{"formula": "strontium copper oxide Sr5Cu2O8", "sg": "No. 139", "case": "(101) surface plane", "xc": "PET-MAD, on structures that it relaxed and DFT didn't", "remark": "on (101), nearest to Cu and O", "MLIP activation barrier Ea for H2 dissociation from the gas phase at MLIP-optimized geometries [eV]": 0.687, "energy barrier for H2(ads) dissociation from a machine learning force field (MLFF), with structures optimised by the same model [eV]": 0.77, "energy of the H2 dissociation transition state, optimised and evaluated with a machine-learned interatomic potential [eV]": 0.69}